Computed values

PBEsol run on InRhF6 in R-3 finished: unit-cell volume (hexagonal axes, Z = 3) = 315.6 Å³